Crystal, Space group, Method, Remark, Result
CrCu4S4, "I-42m, #121", HSE06, -, calculated least direct gap 0.98 eV
C10H8Cl3NOS, "P-1, #2", HSE06, -, calculated least direct gap 4.39 eV; calculated band gap with spin-orbit coupling 4.39 eV
PdMgF4, "Cmmm, #65", HSE06, -, calculated least direct gap 4.01 eV
barium hexaboride, "Pm-3m, #221", HSE06+D3, -, calculated least direct gap 0.31 eV
ZnBeSnGeN4, Pc, HSE06, -, calculated least direct gap 2.84 eV; calculated band gap with spin-orbit coupling 2.84 eV
Ba2UNpO6, P-1, HSE06, -, calculated least direct gap 2.00 eV
C13H13BrN2O4, "P-1, #2", HSE06, -, calculated least direct gap 3.04 eV; calculated band gap with spin-orbit coupling 3.01 eV
SrBi2TiO6, R3, r2SCAN, -, calculated least direct gap 3.33 eV; calculated band gap with spin-orbit coupling 2.61 eV
RuCdLiF6, "P-31c, #163", HSE06, -, calculated least direct gap 2.78 eV
SnFeOS, "P4/nmm, #129", HSE06, -, calculated least direct gap 1.12 eV
VCaAs2O7, "P21/c, #14", HSE06, -, calculated least direct gap 3.79 eV
PtNa3F7, "Cm, #8", HSE06, -, calculated least direct gap 4.42 eV; calculated band gap with spin-orbit coupling 4.41 eV; calculated least direct gap with spin-orbit coupling 4.48 eV
nitratine (NaNO3), R-3c, HSE06, -, calculated least direct gap 5.48 eV
HgP2, R3m, GW (G₀W₀@r2SCAN), -, calculated least direct gap 1.38 eV; quasiparticle weight at valence top 0.77; quasiparticle weight at conduction bottom 0.78; calculated band gap with spin-orbit coupling 1.03 eV; calculated least direct gap with spin-orbit coupling 1.31 eV
Cr3Fe2O12, "P21/c, #14", HSE06, -, calculated least direct gap 3.26 eV
Sr5Bi2O2, P4/mmm, HSE06, -, calculated least direct gap 1.19 eV
Ni2HTeO6, "P1, #1", HSE06, -, calculated least direct gap 2.14 eV; calculated band gap with spin-orbit coupling 2.12 eV
Au(SeO3)Br, P-1, r2SCAN+rVV10, -, calculated least direct gap 1.40 eV; calculated band gap with spin-orbit coupling 1.23 eV
Zn2TlF5, "Cmcm, #63", HSE06, -, calculated least direct gap 4.94 eV; calculated band gap with spin-orbit coupling 4.44 eV; calculated least direct gap with spin-orbit coupling 4.85 eV
Tl2MnSiS4, C2/c, HSE06, -, calculated least direct gap 2.96 eV; calculated band gap with spin-orbit coupling 2.65 eV
rubidium copper trifluoride, "P4/mbm, #127", HSE06, -, calculated least direct gap 4.64 eV
TmTbK2S4, "P2/m, #10", r2SCAN+rVV10, 4f levels left out, calculated least direct gap 2.62 eV
Al3Ga2SI9, "P-1, #2", HSE06, -, calculated least direct gap 3.13 eV
Na3LuCl6, R-3, HSE06, -, calculated least direct gap 6.94 eV; calculated band gap with spin-orbit coupling 6.88 eV